Zr₂Zn₃ [Fdd2, No. 43] by r2SCAN meta-GGA => energy above the ground-state hull 63 meV atom⁻¹, cohesive energy per atom 3.45 eV/atom, total density of states (TDOS) at EF 0.63 per eV per atom, unrenormalized Sommerfeld coefficient γ0 7.45 mJ/(mol K²), ρ 7.11 g/cc
Pd₂Se [C2/c, No. 15] by r2SCAN meta-GGA => energy above the ground-state hull 103 meV atom⁻¹, cohesive energy per atom 3.75 eV/atom, total density of states (TDOS) at EF 0.53 per eV per atom, unrenormalized Sommerfeld coefficient γ0 3.75 mJ/(mol K²), ρ 9.78 g/cc
La₄Y₃ScTe₈ [R-3m, No. 166] by r2SCAN+rVV10 => energy above the ground-state hull 25 meV atom⁻¹, cohesive energy per atom 5.05 eV/atom, total density of states (TDOS) at EF 0.63 per eV per atom, unrenormalized Sommerfeld coefficient γ0 23.7 mJ/(mol K²), ρ 6.37 g/cc, SOC-corrected formation energy -1.650 eV/atom
MoCoB₃ [Cmcm, No. 63] by r2SCAN meta-GGA => energy above the ground-state hull 71 meV atom⁻¹, cohesive energy per atom 6.10 eV/atom, total density of states (TDOS) at EF 0.33 per eV per atom, unrenormalized Sommerfeld coefficient γ0 3.90 mJ/(mol K²), ρ 7.49 g/cc
Tl2Mn2NpSe4 [C2/m] by r2SCAN+rVV10 => energy above the ground-state hull 69 meV atom⁻¹, cohesive energy per atom 3.99 eV/atom, total density of states (TDOS) at EF 0.19 per eV per atom, unrenormalized Sommerfeld coefficient γ0 4.14 mJ/(mol K²), ρ 7.54 g/cc, SOC-corrected formation energy -0.887 eV/atom
MnNi₃ [C2/m, No. 12] by r2SCAN meta-GGA => energy above the ground-state hull 108 meV atom⁻¹, cohesive energy per atom 4.39 eV/atom, total density of states (TDOS) at EF 0.76 per eV per atom, unrenormalized Sommerfeld coefficient γ0 7.16 mJ/(mol K²), ρ 8.47 g/cc
Nb₂Zn₂Al [Cmmm, No. 65] by r2SCAN meta-GGA => energy above the ground-state hull 105 meV atom⁻¹, cohesive energy per atom 4.10 eV/atom, total density of states (TDOS) at EF 0.48 per eV per atom, unrenormalized Sommerfeld coefficient γ0 5.70 mJ/(mol K²), ρ 7.21 g/cc
Sr₂ZnGe₃ [Fmmm, No. 69] by r2SCAN meta-GGA => energy above the ground-state hull 26 meV atom⁻¹, cohesive energy per atom 3.36 eV/atom, total density of states (TDOS) at EF 0.38 per eV per atom, unrenormalized Sommerfeld coefficient γ0 5.34 mJ/(mol K²), ρ 5.17 g/cc
Pt5RhTe12 [C2/m] by r2SCAN+rVV10 => energy above the ground-state hull 14 meV atom⁻¹, cohesive energy per atom 4.12 eV/atom, total density of states (TDOS) at EF 0.13 per eV per atom, unrenormalized Sommerfeld coefficient γ0 5.4 mJ/(mol K²), ρ 9.22 g/cc, SOC-corrected formation energy -0.412 eV/atom
Ca₂Cu₄Zn₃Al [P-4m2, No. 115] by r2SCAN meta-GGA => energy above the ground-state hull 70 meV atom⁻¹, cohesive energy per atom 2.96 eV/atom, total density of states (TDOS) at EF 0.50 per eV per atom, unrenormalized Sommerfeld coefficient γ0 11.8 mJ/(mol K²), ρ 5.34 g/cc
Ti₆NiRh₅ [Immm, No. 71] by r2SCAN meta-GGA => energy above the ground-state hull 39 meV atom⁻¹, cohesive energy per atom 5.71 eV/atom, total density of states (TDOS) at EF 1.07 per eV per atom, unrenormalized Sommerfeld coefficient γ0 30.4 mJ/(mol K²), ρ 8.21 g/cc
BaAu₄Ge₁₂ [Im-3, No. 204] by r2SCAN meta-GGA => energy above the ground-state hull 58 meV atom⁻¹, cohesive energy per atom 3.78 eV/atom, total density of states (TDOS) at EF 0.24 per eV per atom, unrenormalized Sommerfeld coefficient γ0 9.5 mJ/(mol K²), ρ 8.61 g/cc, SOC-corrected formation energy -0.138 eV/atom
TaV₄W [F-43m, No. 216] by r2SCAN meta-GGA => energy above the ground-state hull 0.0 meV atom⁻¹, cohesive energy per atom 5.90 eV/atom, total density of states (TDOS) at EF 0.24 per eV per atom, unrenormalized Sommerfeld coefficient γ0 3.36 mJ/(mol K²), ρ 10.87 g/cc, SOC-corrected formation energy -0.126 eV/atom
LaRhGe [I41md] by r2SCAN meta-GGA => energy above the ground-state hull 22 meV atom⁻¹, cohesive energy per atom 5.38 eV/atom, total density of states (TDOS) at EF 0.55 per eV per atom, unrenormalized Sommerfeld coefficient γ0 3.87 mJ/(mol K²), ρ 7.69 g/cc
Fe₆NiIr [P4/mmm, No. 123] by r2SCAN meta-GGA => energy above the ground-state hull 22 meV atom⁻¹, cohesive energy per atom 5.07 eV/atom, total density of states (TDOS) at EF 0.41 per eV per atom, unrenormalized Sommerfeld coefficient γ0 7.68 mJ/(mol K²), ρ 10 g/cc, SOC-corrected formation energy -0.095 eV/atom
Y₂Ru₂Zn [Immm, No. 71] by r2SCAN meta-GGA => energy above the ground-state hull 8 meV atom⁻¹, cohesive energy per atom 4.82 eV/atom, total density of states (TDOS) at EF 0.67 per eV per atom, unrenormalized Sommerfeld coefficient γ0 7.90 mJ/(mol K²), ρ 7.43 g/cc